DFT results

At the HSE06+D3(BJ) level, C4H20B4Cl2N2O6 (No. 2) (at 3 gigapascals) (remark: doubtful) shows an electron effective mass of 8.97 m0.